Simulation summary

InGa<sub>2</sub>Al<sub>4</sub>PAs<sub>6</sub> (Cm) | GFN1-xTB (tight binding) | cell volume V (28 atoms) 633.7 Å³